MnMgSe2 (space group P-4m2)
functional: r²SCAN+rVV10
hole eff. mass (ab plane): 3.5 m_0
c-axis hole effective mass: 3.4 m_0

RuCu2KBr8 (space group P-1)
functional: r²SCAN+rVV10
hole mass 2° off the c-axis: 1.2 m_0
hole effective mass at 8° from the normal to the bc plane: 4.0 m_0
mh* (5° from b*): 19 m_0

CoLiPO4 (space group C2/c)
functional: r²SCAN+U
hole mass 4° off the c-axis: 2.8 m_0
hole effective mass along the b axis: 3.3 m_0
hole effective mass at 4° from the normal to the bc plane: 20 m_0

OsLi6RbO6 (space group R-3m)
functional: r2SCAN
hole eff. mass (ab plane): 22 m_0
c-axis hole effective mass: 32 m_0

Na3TbBi2Se6 (space group C2/m)
functional: r²SCAN+rVV10
mh* (4° from a): 0.30 m_0
hole effective mass along the b axis: 0.81 m_0
hole effective mass at 4° from the c* axis: 1.5 m_0

Sc2MnRb2S6 (space group C2/m)
functional: r2SCAN
hole effective mass along the b axis: 0.47 m_0
mh* along a: 0.64 m_0
out-of-plane hole effective mass (⊥ ab): 32 m_0

VCaKBr6 (space group C2/c)
functional: r²SCAN+U+rVV10
c-axis hole effective mass: 4.2 m_0
hole effective mass along the b axis: 6.9 m_0
mh* along a: 11 m_0

NASICON-type CsZr2P3O12
functional: r2SCAN
hole eff. mass (ab plane): 8.1 m_0
c-axis hole effective mass: 7.7 m_0

W2NiMgO8 (space group P1)
functional: r²SCAN+U
hole effective mass along a direction 5° from [01−1]: 1.5 m_0
hole effective mass along a direction 18° from [101]: 6.0 m_0
hole effective mass along a direction 15° from [1−1−1]: 10 m_0

PtNa2S3 (space group C2/m)
functional: r2SCAN
mh* (14° from a): 4.1 m_0
hole effective mass at 14° from the c* axis: 5.2 m_0
hole effective mass along the b axis: 5.3 m_0

FeLaO3 (space group Imma)
functional: r²SCAN+U
mh* along a: 0.53 m_0
c-axis hole effective mass: 0.76 m_0
hole effective mass along the b axis: 12 m_0

ordered Ta0.5Nb0.5S2 (space group Pm)
functional: r²SCAN+rVV10
mh* (5° from a): 0.79 m_0
hole effective mass along the b axis: 2.0 m_0
hole effective mass at 5° from the c* axis: 5.6 m_0

Li2TiV2O6 (space group P-1)
functional: r²SCAN+U
mh* (12° from a): 2.9 m_0
hole effective mass along a direction 7° from [111]: 9.3 m_0
hole effective mass along a direction 8° from [1−11]: 50 m_0

Fe2CuO4 (space group P4122)
functional: r²SCAN+U
hole eff. mass (ab plane): 9.3 m_0
c-axis hole effective mass: 7.5 m_0

LaBiCu2O2Se2 (space group P4mm)
functional: r2SCAN
hole eff. mass (ab plane): 0.84 m_0
c-axis hole effective mass: 14 m_0

AgCdBr4 (space group P2/m)
functional: r²SCAN+rVV10
hole effective mass along the b axis: 0.53 m_0
hole effective mass along a direction 11° from [10−1]: 22 m_0
hole effective mass along a direction 3° from [101]: 48 m_0